Computed values

formula, symmetry, system, functional, result, measured
Co₂Ti₃Al₃, Pmmm, lattice fixed to that of Co₂Cu₃Al₃, PBEsol+DMFT, γ_el 11.368 mJ/(mol K²), -
hcp Cu, -, -, DFT-PBEsol, S(298.15 K) 31.74 J/(mol K), "Cu (fcc, Fm-3m): standard entropy 33.3 J/(mol K) (298 K)"